DFT results

Al₃InSb₂As₂ in Amm2, #38
functional: PBE+D4
unit-cell volume: 436.9 Å³
number of formula units Z: 2

Ti2CP in P63/mmc
functional: DFT-r2SCAN
cell volume V (8 atoms): 100.9 Å³

BiSbSe₂Te in R3m, #160
functional: r2SCAN+D3(BJ)
cell volume (hexagonal axes): 447.7 Å³
number of formula units Z: 3
volume per atom: 29.85 Å³

fcc Ir in Fm-3m
functional: PET-MAD-S 1.6 (machine-learned potential)
volume of the unit cell: 57.18 Å³
number of atoms in the cell: 4

Ti₂Mn₃Li₅O₁₀ in P-1, #2
functional: r2SCAN+U
unit cell volume (20 atoms): 188.6 Å³
volume per atom: 9.430 Å³

BiLi₅O in F-43m, #216
functional: PET-OMAD-S+D3(BJ) (machine-learned potential)
volume of the unit cell: 441.2 Å³
number of atoms in the cell: 28

tarapacaite (potassium chromate)
functional: PBE+D3
cell volume: 470.1 Å³
number of atoms in the cell: 28

VSr₂ScO₆ in P4/mmm, #123
functional: DFT-PBEsol
volume of the unit cell (10 atoms): 122.6 Å³
volume per atom: 12.26 Å³

Magnéli phase V₆O₁₁
functional: r2SCAN+U
unit cell volume: 344.1 Å³
number of atoms in the cell: 34

Ag2In3Sn2 in C2/m
functional: DFT-PBEsol
conventional cell volume (14 atoms): 323.9 Å³

tantalum disulfide (TaS₂) in P6₃mc, #186
functional: r2SCAN+rVV10
cell volume V: 118.2 Å³
number of formula units Z: 2

RuZrSi in P-62m, #189
functional: DFT-r2SCAN
volume of the unit cell (Z = 3): 142.7 Å³
volume per atom: 15.86 Å³

W₇TiS₁₆ in P-6m2, #187
functional: HSE06+D3
conventional cell volume (Z = 1): 403.4 Å³

ZrAg5 in F-43m
functional: DFT-PBEsol
unit cell volume: 428.6 Å³
number of formula units Z: 4

anti-K2NiF4-type K₄OBr₂
functional: WC
unit cell volume: 432.8 Å³
number of atoms in the cell: 14

HfRuRhIn in F-43m
functional: SevenNet-0 (machine-learned potential)
cell volume (16 atoms): 270.0 Å³

Cu₂Y₃ in P4/mbm, #127
functional: DFT-r2SCAN
cell volume (10 atoms): 235.8 Å³

Ag₅Au₄ in I4/mmm, #139
functional: EAM (force field)
cell volume (Z = 2): 303.5 Å³

thiospinel V₂CuS₄
functional: SCAN
unit-cell volume: 952.6 Å³
number of atoms in the cell: 56

V₂Li₃O₅ in P-1, #2
functional: r2SCAN+U
volume of the unit cell: 171.4 Å³
number of formula units Z: 2

Ga₂AlB₃N₆ in P31m, #157
functional: PET-OMat-S (machine-learned potential)
unit cell volume: 103.8 Å³
number of formula units Z: 1

Na₅NCl₂ in R-3m, #166
functional: DFT-r2SCAN
unit cell volume (hexagonal axes): 498.2 Å³
number of formula units Z: 3

nickel monosilicide (NiSi) in Fm-3m, #225
functional: DFT (LDA)
volume of the unit cell (8 atoms): 99.44 Å³

AlGa₄In₃Se₁₂S₈ in P2, #3
functional: r2SCAN+rVV10
unit cell volume: 671.7 Å³
number of formula units Z: 1

Ti12Al6C5N in P-31m
functional: PET-OMat-S (machine-learned potential)
volume of the conventional unit cell: 333.0 Å³
number of atoms in the cell: 24
volume per atom: 13.87 Å³

W3Te in Pm-3n
functional: DFT-PBEsol
cell volume (8 atoms): 133.9 Å³
volume per atom: 16.73 Å³

Si2Ge3C in Imm2
functional: GFN1-xTB (tight binding)
volume of the unit cell: 233.7 Å³
number of formula units Z: 2

RuCoO₄ in I4₁md, #109
functional: r2SCAN+U
volume of the conventional unit cell: 230.2 Å³
number of atoms in the cell: 24

Mo₆C₅ in C2/m, #12
functional: SevenNet-l3i5 (machine-learned potential)
unit-cell volume: 248.2 Å³
number of formula units Z: 2

SnPbHf2O6 in Amm2
functional: DFT (LDA)
unit cell volume: 274.0 Å³
number of formula units Z: 2

GaAl₃Sr in Cmme, #67
functional: DFT-PBE
conventional cell volume: 446.5 Å³
number of formula units Z: 4

YAM (Y₄Al₂O₉) in P2₁/c, #14
functional: r2SCAN0
unit cell volume (Z = 4): 804.6 Å³